DFT results

r²SCAN run on ordered PdSn0.75Ge0.25 [Pm] finished: B_0 = 115 GPa
PET-OMAD-S (machine-learned potential) run on ordered Sn0.2Ge0.4Si0.4 [R3m] finished: B_0 = 64 GPa
r2SCAN+rVV10 run on BiCa4NSe [Cmcm] finished: B_0 = 52 GPa
r²SCAN run on CaBa2Sb2 [P-3m1], on the lattice of Ba2SrSb2 finished: B_0 = 25 GPa
r²SCAN run on Zn8NbHf3 [R3m] finished: B_0 = 129 GPa
PBEsol run on GaCu5 [Cmmm] finished: B_0 = 157 GPa
r²SCAN run on ordered Ba0.5Sr0.5CO3 [C2/c] finished: B_0 = 61 GPa
PBEsol run on ordered CdSe0.25Te0.75 [P3m1] finished: B_0 = 43 GPa
r²SCAN run on ordered W0.5Mo0.5CoP2 [P-6m2] finished: B_0 = 224 GPa
PET-MAD-S 1.6 (machine-learned potential) run on SnY2CaC [P4/mmm] finished: B_0 = 75 GPa
r2SCAN+rVV10 run on MgRhBi [P42/mnm] finished: B_0 = 85 GPa
r²SCAN run on NiCo2Mo [I4/mmm] finished: B_0 = 222 GPa
HSE06 run on WCo3Al2 [P4/mmm] finished: B_0 = 244 GPa
r2SCAN+U run on K2NiN4O12 [Cc] finished: B_0 = 21 GPa
r²SCAN run on VNb4Ta4 [I4/mmm] finished: B_0 = 179 GPa
MACE-MPA-0 (machine-learned potential) run on InZrSc [I4mm] (remark: doubtful: it relaxed to a cell whose proportions differ from the given one's by over 8%) finished: B_0 = 78 GPa
PBEsol run on NiIrY2 [Amm2] finished: B_0 = 100 GPa
SevenNet-0 (machine-learned potential) run on Lu3PBi2 [P-3m1] finished: B_0 = 68 GPa
r²SCAN run on Th2NiSi2 [C2/m] finished: B_0 = 105 GPa
r²SCAN run on CrAgRb2Cl6 [P-3m1] finished: B_0 = 13 GPa
r²SCAN run on CaLa2Ir [R-3m] finished: B_0 = 25 GPa
r²SCAN run on Zr3O [R-3c] finished: B_0 = 139 GPa
r²SCAN run on MnCa2S3 [Pnma] finished: B_0 = 55 GPa
r²SCAN run on GaAg2Ca3 [P4/mmm] finished: B_0 = 41 GPa